Computed values

Crystal & Space group & System & Functional & Remark & Result \\
\hline
CdS$_{3}$Se$_{2}$Zn$_{4}$ & R3m & - & PET-OMAD-S (machine-learned potential) & - & bulk modulus 66 GPa \\
ClCs$_{2}$I$_{5}$V & Cm & - & r²SCAN+U+rVV10 & - & volume 39.0 Å³ per atom \\
AgAsRb$_{2}$S$_{4}$ & P-1 & - & r²SCAN+rVV10 & - & rms displacement along one axis at 298 K (Rb) 0.176 Å; rms displacement along one axis at 298 K (Ag) 0.185 Å; rms displacement along one axis at 298 K (As) 0.124 Å; rms displacement along one axis at 298 K (S) 0.150 Å \\
AgIrMg$_{4}$ & C2/m & - & r2SCAN & - & field gradient Vzz (Ag) -1.75 ×10²¹ V/m²; field gradient's asymmetry (Ag) 0.89 \\
P-4m2 AlInAs$_{2}$(112) [zincblende (110)] grown on F-43m InAs(110), lattice match 2 & - & - & r²SCAN+rVV10 with dielectric-dependent hybrid r²SCAN band edges & not checked against measurements & valence offset (film less substrate) -0.31 eV; conduction offset (film less substrate) 0.99 eV \\
cubic antiperovskite Ca$_{3}$GeO & Pm-3m & Ge interstitial, under the most favorable growth conditions for the defect & r²SCAN with HSE06 band edges & further charges may be stable & formation energy with Fermi level in mid gap 2.25 eV \\
Sr2In3Ge2 & C2/m & - & r2SCAN & - & elastic constant (C46) 2.3 GPa \\
AuCoIn & P3m1 & (11-20) facet, 8.9 Å thick film & HSE06 & - & computed band gap 0.00 eV \\
delta-O$_{3}$W & - & Cl substituting for O, lattice site 2i, frac. coords [0.22, 0.03, 1.01] & r²SCAN with HSE06 band edges & further charges may be stable & transition level above valence band (+1/0) 2.96 eV; transition level below conduction band (+1/0) 0.01 eV \\
TaNO & C2/m & -1.6% biaxial strain in the (001) plane & r2SCAN & - & energy relative to the unstrained cell 10.81 meV/atom; mean in-plane stress, positive in tension -8.128 GPa \\
ScPt & Pm-3m & on the lattice of ScNi & PBEsol & - & mean distance to the nearest neighbour 2.705 Å; mean distance from the Pt site to its 8 nearest neighbours 2.705 Å \\
SrAlGaS2Se2 & Ama2 & - & PET-OMat-S (machine-learned potential) & - & transverse speed of sound in a polycrystal 2.245 km/s; elastic Debye temperature 250.3 K \\
BaCaZr$_{2}$O$_{6}$ & P4/mmm & - & r2SCAN & - & distance to the next valence band 0.00 eV \\
CaF$_{6}$SrV & P-31c & - & r²SCAN+U shifted to the HSE06 gap & - & onset of direct absorption at 1 per μm 5.74 eV; computed onset above band gap 2.33 eV; onset of direct absorption at 10 per μm 9.34 eV; direct absorption at 589 nm 0.00 per μm; efficiency of an ideal solar cell 0.5 μm thick by direct absorption 0.0 % \\
Ag$_{3}$C$_{6}$KMnN$_{6}$ & P312 & - & r2SCAN & - & mean on site force constant (K) 38 N/m; mean on site force constant (Ag) 127 N/m; mean on site force constant (Mn) 108 N/m; mean on site force constant (C) 685 N/m; mean on site force constant (N) 643 N/m \\
Nb$_{2}$Ru$_{3}$Si$_{2}$ & R3m & - & r2SCAN & - & elastic constant (C11) 390 GPa; elastic constant (C12) 165 GPa; elastic constant (C13) 165 GPa; elastic constant (C33) 366 GPa; elastic constant (C44) 93.5 GPa; elastic constant (C14) -2.0 GPa \\